{"formula": "NiPt2", "sg": "I4/mmm", "xc": "PBEsol", "DOS within ~0.4 eV of EF [states/eV per atom]": 1.462, "electron spin polarization in an energy window around EF [%]": -28.30, "largest local spin magnetic moment μ_spin [μ_B]": 0.758, "atomic orbital magnetic moment (most magnetic element) [μ_B]": 0.021}
{"formula": "IrFe3Y2", "sg": "R-3m", "xc": "r2SCAN", "calculated density [g/cm3]": 8.68, "E_compound − E_competing phases [meV per atom]": 49, "DOS(EF) [per eV per atom]": 0.40}
{"formula": "YBi2FeO6", "sg": "R3", "xc": "r2SCAN+U", "centroid of the Y-projected phonon DOS [cm⁻¹]": 198, "centroid of the Bi-projected phonon DOS [cm⁻¹]": 97, "centroid of the Fe-projected phonon DOS [cm⁻¹]": 235, "centroid of the O-projected phonon DOS [cm⁻¹]": 363}
{"formula": "Ga7Pt4La3", "sg": "C2/m", "xc": "r2SCAN", "V/N [Å³/atom]": 19.7}
{"formula": "MoPt12Ga3", "sg": "P4/mmm", "xc": "r2SCAN", "mean Bader atomic volume of molybdenum [Å3]": 12.0, "mean Bader atomic volume of platinum [Å3]": 16.4, "mean Bader atomic volume of gallium [Å3]": 10.5}
{"formula": "Lu2Ba3O6", "sg": "I4/mmm", "xc": "r2SCAN", "electric field gradient Vzz at Lu [×10²¹ V/m²]": 33.7, "asymmetry parameter of the electric field gradient at Lu": 0.00, "Lu quadrupolar coupling constant CQ (absolute value) [MHz]": 2847, "Lu NQR frequency ν_NQR (highest line) [MHz]": 610}
{"formula": "AlScCaSiO6", "sg": "C2", "case": "electrons in the conduction band", "xc": "r2SCAN with spin–orbit coupling", "Seebeck coefficient α for a doping density of 1e+18/cm³ at 900 K [uV/K]": -810, "Seebeck coefficient α for a doping density of 1e+19/cm³ at 900 K [uV/K]": -611, "Seebeck coefficient α for a doping density of 1e+20/cm³ at 900 K [uV/K]": -413, "Seebeck coefficient α for a doping density of 1e+21/cm³ at 900 K [uV/K]": -213}
{"formula": "InZn3La", "sg": "I4mm", "xc": "optB88-vdW", "lowest optical phonon frequency at Γ (imaginary shown as negative) [cm⁻¹]": 40.32}
{"formula": "ZnCu2La", "sg": "R3m", "xc": "r2SCAN", "electric field gradient Vzz at La [×10²¹ V/m²]": -5.48, "asymmetry parameter of the electric field gradient at La": 0.00, "La quadrupolar coupling constant CQ (absolute value) [MHz]": 27.3, "La NQR frequency ν_NQR (highest line) [MHz]": 5.85, "electric field gradient Vzz at Zn [×10²¹ V/m²]": 4.83, "asymmetry parameter of the electric field gradient at Zn": 0.00}
{"formula": "MnVP2O8F2", "sg": "P-1", "case": "at 600 K", "xc": "r2SCAN+U", "3rd-order/2nd-order force ratio in percent for thermal displacements with classical statistics": 20, "percentage share of four-phonon interactions in the scattering of heat-conducting phonons": 18, "tunnelling contribution as a percentage of thermal conductivity": 22}
{"formula": "ordered MgScMo0.5W0.5O4", "sg": "C2/m", "xc": "PBEsol", "remark": "not the ground state", "lowest optical phonon frequency at Γ (imaginary shown as negative) [cm⁻¹]": -364.4}
{"formula": "Tc2ThSi2", "sg": "I4/mmm", "xc": "r2SCAN with the coupling to phonons", "γ (r2SCAN) [mJ/(mol K²)]": 19.15}
{"formula": "TaCaN2", "sg": "R-3m", "xc": "linear response in r2SCAN", "EPC constant λ calculated with r2SCAN": 1.22}
{"formula": "SnMgAgSe4", "sg": "Imma", "case": "Mössbauer signal from 119Sn nuclei", "xc": "r2SCAN+rVV10", "Sn isomer shift relative to CaSnO3 or SnO2 [mm/s]": 1.51, "quadrupole splitting ΔEQ of Sn [mm/s]": 0.75, "electric field gradient Vzz at Sn [×10²¹ V/m²]": -8.75, "asymmetry parameter of the electric field gradient at Sn": 0.49}
{"formula": "ordered In0.75Ga0.25As", "sg": "Amm2", "case": "+3% biaxial strain in the (001) plane", "xc": "HSE06", "strain energy per atom [meV per atom]": 18.33, "average in-plane normal stress (+ tensile, − compressive) [GPa]": 2.895}
{"formula": "B3 ZnO", "case": "+1.5% uniaxial strain along [001]", "xc": "r2SCAN", "calculated density [g/cm3]": 5.678, "average nearest-neighbor distance ⟨dNN⟩ [angstrom]": 1.977, "minimum first-shell coordination distance d_min of O [angstrom]": 1.977, "maximum first-shell O–neighbour separation r_max [angstrom]": 1.977, "average transverse strain [%]": -0.671, "experiment": "unstrained ZnO (wurtzite, P63mc): density = 5.7 g/cm³ (300 K)"}
{"formula": "Ba2Ca2BiSbO", "sg": "I4mm", "case": "electrons", "xc": "r2SCAN with spin–orbit coupling", "remark": "The undoped crystal's own electrons and holes change the coefficient by 10 μV/K or more up to 10¹⁸ per cm³ at 600 K and up to 10¹⁹ at 900 K, and the second set's often at heavier doping and lower temperature too. Those values hang on the gap, and on giving electrons and holes the same relaxation time. r2SCAN usually makes a gap too narrow. HSE06 gives these bands a gap of 0.39 eV", "Seebeck coefficient α for a doping density of 1e+18/cm³ at 300 K [uV/K]": -297, "Seebeck coefficient α for a doping density of 1e+19/cm³ at 300 K [uV/K]": -129, "Seebeck coefficient α for a doping density of 1e+20/cm³ at 300 K [uV/K]": -42}
{"formula": "Ta2Bi2BaO9", "sg": "Cmc21", "xc": "r2SCAN", "calculated band gap Eg [eV]": 2.85}
{"formula": "a-Zn0.32Al0.25In0.25Zr0.18Ox", "xc": "r2SCAN+rVV10", "remark": "a learned potential made the glass", "harmonic heat capacity at 500 K [J g⁻¹ K⁻¹]": 0.564, "harmonic heat capacity at 600 K [J g⁻¹ K⁻¹]": 0.583}
{"formula": "dellaite (Ca6Si3O13H2)", "xc": "r2SCAN", "bulk modulus [GPa]": 93}
{"formula": "NaScTiPbO6", "sg": "R3", "xc": "PBEsol", "remark": "doubtful", "directionally averaged hole effective mass (harmonic mean) [m_0]": 1.818}
{"formula": "ordered Nb4CuAl0.5In0.5", "sg": "P422", "xc": "HSE06", "DOS within ~0.4 eV of EF [states/eV per atom]": 0.620, "VRH shear modulus G [GPa]": 76.99, "isotropic Young's modulus in the Voigt–Reuss–Hill (VRH) scheme [GPa]": 200.9, "ω_max(Γ) of the simulation cell [cm⁻¹]": 431.0, "ΔH_mix relative to Nb4CuIn (I422) and Nb4CuAl (I422) [meV per atom]": -13.63, "Hill-averaged Poisson ratio": 0.304}
{"formula": "Ru3Sc3GeSi2", "sg": "P-62m", "xc": "r2SCAN", "volume-normalised absorption cross-section of a small spherical particle in water over 400–700 nm [μm²/μm³]": 11, "volume-normalised absorption cross-section of a small spherical particle in water over 700–1350 nm [μm²/μm³]": 3.2}
{"formula": "C11H11NO6", "sg": "P-1", "xc": "r2SCAN+rVV10", "average QTAIM charge of C [e]": 0.51, "average QTAIM charge of H [e]": 0.29, "average QTAIM charge of O [e]": -1.23, "average QTAIM charge of N [e]": -1.35}